Calculated properties

Calculations on Cu2ZnCl4 [P-42m] (on the lattice of Cu2ZnBr4) with DFT-r2SCAN yield a minimum optical phonon frequency ω_min at the Γ point (imaginary modes negative) of 37.59 cm^-1. Calculations on neodymium hexaboride (NdB₆) [Pm3̄m, cubic] with BEEF-vdW yield a bulk modulus B0 of 175 GPa. In the lab, NdB6 (Pm-3m) shows a bulk modulus of 205 GPa (200 K, from elastic constants). Calculations on MgNb5O8 [P4/m] with DFT-r2SCAN yield an interband part of Im ε(ω) at a photon energy of 0.5 eV of 9.8, an interband part of Im ε(ω) at a photon energy of 0.75 eV of 5.1, an interband part of Im ε(ω) at a photon energy of 1 eV of 5.8, an interband part of Im ε(ω) at a photon energy of 1.25 eV of 5.5, an interband part of Im ε(ω) at a photon energy of 1.5 eV of 5.4 and an interband part of Im ε(ω) at a photon energy of 2 eV of 10. With DFT-r2SCAN, we obtain for Pt2MnGa [P4/mmm] an interband part of Im ε(ω) at a photon energy of 0.5 eV of 40, an interband part of Im ε(ω) at a photon energy of 0.75 eV of 46, an interband part of Im ε(ω) at a photon energy of 1 eV of 37, an interband part of Im ε(ω) at a photon energy of 1.25 eV of 28, an interband part of Im ε(ω) at a photon energy of 1.5 eV of 18 and an interband part of Im ε(ω) at a photon energy of 2 eV of 16. Calculations on Sb₆O₅F₈ [P1, triclinic] with r²SCAN and r²SCAN+rVV10 yield a static εr of 22.0. Calculations on Sr₃CuSb₂O₉ [C2/m, monoclinic] with DFT-r2SCAN yield a hole effective mass along [010] of 0.77 m₀ and a hole mass 16° off [101̄] of 18 m₀. With DFT-r2SCAN, we obtain for RbZn₂(HPO₄)(PO₄) [P1̄, triclinic] an averaged Rb self-IFC of 38 N/m, an averaged Zn self-IFC of 192 N/m, an averaged H self-IFC of 209 N/m, an averaged P self-IFC of 1029 N/m and an averaged O self-IFC of 365 N/m. Calculations on BaNiAuGa2 [P4/nmm] with DFT-r2SCAN yield a formation enthalpy of -0.48 eV atom⁻¹. Calculations on PdS₆Br₂ [P1̄, triclinic] with DFT-HSE06 yield a calculated energy gap of 2.05 eV. With DFT-r2SCAN, we obtain for Ca₂Ni₂Au [Immm, orthorhombic] a bulk modulus B0 of 78 GPa. Calculations on CH2ClF [P21] with r²SCAN+rVV10 yield an elastic tensor component C44 of 7.1 GPa, an elastic tensor component C55 of 8.3 GPa, an elastic tensor component C66 of 5.4 GPa, an elastic tensor component C15 of -1.5 GPa, an elastic tensor component C25 of 0.7 GPa and an elastic tensor component C35 of 0.2 GPa. With r²SCAN+U, we obtain for InCrSbO₆ [P4₂nm, tetragonal] (300 K) a frequency at which the normalised accumulated lattice thermal conductivity reaches 50% of 79 cm^-1 and a frequency at which the normalised accumulated lattice thermal conductivity reaches 90% of 181 cm^-1. With DFT-r2SCAN, we obtain for MgPd₈Zn₂ [C2/m, monoclinic] an average energy of a set of vacancies of 1.13 eV. With DFT-r2SCAN, we obtain for TaCo2Rh [P4/mmm] a local magnetic moment on Ta of -0.30 μ_B, a local magnetic moment on Co of 1.23 μ_B and a local magnetic moment on Rh of 0.04 μ_B. Calculations on La₂Au₃Zn₄Ga [P4̄m2, tetragonal] with DFT-r2SCAN yield a spectral width of the hyperbolic regime of 0.00 eV and an absorptive part ε2 of the interband dielectric function averaged from 800 to 2500 nm of 42. With phonons at Γ and the response to a field (r²SCAN), we obtain for CuHg₂AlTe₄ [I4̄2m, tetragonal] (temperature: 600, bands: hse06, carriers: holes, doping: 19) a static dielectric constant used in AMSET of 17.7 and an effective polar phonon energy of 11 meV. Calculations on In2Si2O7 [C2/m] with DFT-r2SCAN yield a mass density of 5.01 g cm⁻³, an energy relative to the most stable decomposition products of -22 meV per atom and a cohesive energy of 5.60 eV atom⁻¹. As measured, it has a density of 5112 kg/m³. With DFT-r2SCAN, we obtain for strontium metaniobate (SrNb₂O₆) [C2/m, monoclinic] a largest phonon frequency in the Brillouin zone of 893 cm^-1, a highest longitudinal-optic mode frequency at the Brillouin zone centre of 893 cm^-1, a phonon band centre of 361 cm^-1, a Debye temperature from the mean phonon frequency of 692 K, a max. phononic bandgap width of 0 cm^-1 and a phonon zero-point energy EZP of 67.1 meV per atom. Calculations on a V_Be center in BeZnSi₂P₄ [I4̄, tetragonal] (growth conditions most conducive to defect formation) with r²SCAN with HSE06 band edges (remark: further charges may be stable) yield a formation energy (EF = Eg/2) of 1.90 eV. Calculations on CaScAu2 [P4/mmm] with DFT-r2SCAN yield a calculated energy gap of 0.00 eV. With r²SCAN+rVV10, we obtain for Y₃PtTe [P2₁/m, monoclinic] a C_abs/V of a small sphere in water (400–700 nm) of 23 μm²/μm³ and a C_abs/V of a small sphere in water (700–1350 nm) of 6.6 μm²/μm³. With r²SCAN+rVV10, we obtain for glassy Ga–Se–S (12 at.% Ga, 53 at.% Se and 35 at.% S) (remark: a learned potential made the glass) a ρ of 3.67 g cm⁻³. Calculations on CaNiRuGa2 [I-4m2] with DFT-r2SCAN yield a formation enthalpy of -0.43 eV atom⁻¹. With DFT-HSE06, we obtain for Sr6Sb3O2 [I4/mmm] a density of states within about 0.4 eV of the Fermi energy of 0.498 states/eV per atom.